DFT results

r2SCAN run on C15 Laves phase CeIr2 (remark: the magnetic order is undecided) finished: energy of the lowest non-ferromagnetic order relative to the ferromagnetic state = 3 meV per magnetic atom